Within r2SCAN, orthorhombic La₃O₇Pt (Cmcm) is found to have a unit cell volume (Z = 4) of 639.8 Å³.
rhombohedral AgGdO₂ (R3̄m) was studied in HSE06, where its unit cell volume (hexagonal axes, Z = 3) equals 208.0 Å³.
Within r2SCAN+rVV10, monoclinic ClO₆RuY (P2/m) is found to have a unit cell volume of 307.1 Å³ and a number of atoms in the cell of 18.
rhombohedral As₆Ga₄In₃Sb (R3m) was studied in r2SCAN, where its unit cell volume (hexagonal axes, 42 atoms) equals 1096 Å³.